{"compound": "C9H18CoN3OS2", "space_group": "P-1, triclinic", "method": "r2SCAN+rVV10", "average net Bader charge per N atom [e]": -0.67, "average net Bader charge per H atom [e]": 0.04, "average net Bader charge per Co atom [e]": 0.97, "average net Bader charge per C atom [e]": 0.18, "average net Bader charge per O atom [e]": -0.48, "average net Bader charge per S atom [e]": -0.43}
{"compound": "V3Ni12Al", "space_group": "P-6m2, hexagonal", "method": "r2SCAN meta-GGA", "EFG tensor eigenvalue Vzz for Al [×10²¹ V/m²]": 0.61, "EFG asymmetry parameter η at the Al site": 0.00, "magnitude of e²qQ/h at the Al site [MHz]": 2.17, "highest zero-field quadrupole resonance frequency of the Al nuclei [MHz]": 0.652}
{"compound": "Li6AsSb", "space_group": "P-6m2, hexagonal", "system": "neutral interstitial F atom (F_i), pure-element reservoirs, 24-atom supercell", "method": "AM05", "remark": "doubtful: it includes the strain energy of another functional's geometry", "formation enthalpy [eV]": -4.14}
{"compound": "Ba2Ag2Sn", "space_group": "C2/c", "method": "r2SCAN meta-GGA", "average volume per atom [Å^3/atom]": 30.9}
{"compound": "NiBiNO", "space_group": "P4/nmm, tetragonal", "system": "under 12 GPa pressure", "method": "r2SCAN meta-GGA", "DOS near EF (about ±0.2 eV) [states/eV per atom]": 0.218}
{"compound": "Cs3NiO3", "space_group": "P21/c, monoclinic", "system": "temperature: 300", "method": "r2SCAN+U", "remark": "without scattering by spins", "lattice thermal conductivity along the most conductive direction at 300 K (BTE, r2SCAN+U) [W/m·K]": 0.59, "average κL at 300 K without isotope scattering (r2SCAN+U, phonon BTE) [W/m·K]": 0.50, "κL along a at 300 K (BTE, r2SCAN+U) [W/m·K]": 0.51, "b-axis κL at 300 K from the phonon BTE with r2SCAN+U [W/m·K]": 0.46, "κL along c at 300 K (r2SCAN+U, phonon BTE) [W/m·K]": 0.47}
{"compound": "Sr4SnTe5", "space_group": "I4, tetragonal", "method": "r2SCAN+rVV10", "average electron effective mass [mₑ]": 0.25}
{"compound": "AgAlSeS", "space_group": "Cc, monoclinic", "system": "conduction-band electrons", "method": "r2SCAN+SOC", "peak thermoelectric power factor per relaxation time at 300 K [×10¹⁰ W/(m K² s)]": 1.8, "peak thermoelectric power factor per relaxation time at 600 K [×10¹⁰ W/(m K² s)]": 5.0, "peak thermoelectric power factor per relaxation time at 900 K [×10¹⁰ W/(m K² s)]": 9.0}
{"compound": "Pt5GeSb", "space_group": "P4/mmm, tetragonal", "method": "r2SCAN meta-GGA", "imaginary dielectric function ε2 (interband only) at 3 eV": 17, "imaginary dielectric function ε2 (interband only) at 5 eV": 8.1}
{"compound": "Pr4Si2O7Se3", "space_group": "I41/amd, tetragonal", "method": "r2SCAN meta-GGA", "occupation n_4p per Se atom": 4.7, "occupied Se 4p band center relative to the valence band maximum [eV]": -1.55}
{"compound": "rock-salt RbBr", "system": "migration of the Rb vacancy, q=-1", "method": "RPA+ on HSE06's orbitals", "migration energy for a nearest-neighbour jump of 4.90 Å [eV]": 0.67}
{"compound": "Fe3PdP8", "space_group": "P2/m, monoclinic", "method": "r2SCAN meta-GGA", "avg. Bader vol. (Fe) [Å³]": 9.7, "avg. Bader vol. (Pd) [Å³]": 14.2, "avg. Bader vol. (P) [Å³]": 14.7}
{"compound": "1L Sb2Te3 supported on VS2", "method": "r2SCAN+rVV10 with HSE06 band edges", "remark": "this method failed a lab check: a barrier's change between two contacts, against spectra", "Schottky barrier Φn [eV]": 0.506, "Schottky barrier Φp [eV]": 0.228}
{"compound": "RbNaOsO4", "space_group": "I-4, tetragonal", "method": "r2SCAN+SOC", "valence-band spin splitting Δv [meV]": 36, "spin splitting ΔCB [meV]": 36, "linear spin-splitting coefficient of the conduction band [eV Å]": 0.20}
{"compound": "C5H4CuO4", "space_group": "P41212", "method": "r2SCAN+rVV10", "avg. Bader vol. (Cu) [Å³]": 11.3, "avg. Bader vol. (H) [Å³]": 5.4, "avg. Bader vol. (C) [Å³]": 7.6, "avg. Bader vol. (O) [Å³]": 14.7}
{"compound": "Cd2HgZnSe3S", "space_group": "Pmm2, orthorhombic", "system": "biaxial ε∥ = +1.2%, (001) plane", "method": "HSE06 hybrid DFT", "calculated energy band gap [eV]": 1.16}
{"compound": "Rb2CoI4", "space_group": "P21/m, monoclinic", "method": "r2SCAN+U+rVV10", "asymptotic Curie temperature [K]": -13}
{"compound": "FrNiTiOF5", "space_group": "Imma, orthorhombic", "method": "r2SCAN+U", "convex hull distance ΔE_hull [meV atom⁻¹]": 14, "ρ [g/cm^3]": 5.26, "formation energy E_f calculated with spin–orbit coupling (SOC) [eV atom⁻¹]": -3.049}
{"compound": "La3ScS6", "space_group": "Pnnm, orthorhombic", "method": "r2SCAN meta-GGA", "density of states effective mass for electrons [mₑ]": 0.56, "NC (300 K) [per cm³]": 1e+19, "energy separation to the next conduction band [eV]": 0.20, "effective mass of a hole (m*h) [mₑ]": 0.66, "hole density-of-states effective mass [mₑ]": 0.74, "VB effective density of states at 300 K [per cm³]": 1.6e+19}
{"compound": "wurtzite-stannite Cu2CdGeS4", "method": "r2SCAN meta-GGA", "RMS displacement per Cartesian direction of S atoms at 0 K [pm]": 5.0, "RMS displacement per Cartesian direction of S atoms at 300 K [pm]": 9.6, "RMS displacement per Cartesian direction of Cu atoms at 0 K [pm]": 5.4, "RMS displacement per Cartesian direction of Cu atoms at 300 K [pm]": 12.6, "RMS displacement per Cartesian direction of Ge atoms at 0 K [pm]": 4.1, "RMS displacement per Cartesian direction of Ge atoms at 300 K [pm]": 8.7}
{"compound": "C4H10Cl4O2W", "space_group": "Cc", "method": "r2SCAN+rVV10", "elastic modulus c46 [GPa]": -2.2}
{"compound": "Y2InAl2", "space_group": "Cmmm", "method": "r2SCAN meta-GGA", "ωp [eV]": 3.48, "root-mean-square Fermi velocity [×10⁵ m/s]": 4.58, "λ × ρ0 [×10⁻¹⁶ Ω m²]": 21.3, "minimum plasma frequency [eV]": 3.06, "plasma frequency along the direction where it is highest [eV]": 4.20, "resistivity–mean free path product along the best axis [×10⁻¹⁶ Ω m²]": 18.1}
{"compound": "Au(BF4)F", "space_group": "P4/n", "method": "r2SCAN meta-GGA", "net magnetic moment μ [Bohr magnetons per atom]": 0.00}
{"compound": "C20H24Cd2Cl4N2O4", "space_group": "P-1", "method": "r2SCAN+rVV10", "pressure derivative of the band gap [meV/GPa]": -39.9, "calculated hydrostatic deformation potential of the gap (dE_g/dlnV) [eV]": 0.44, "calculated rate of change of the minimum vertical gap with the natural logarithm of volume [eV]": 0.50, "bulk modulus of elasticity [GPa]": 10.9}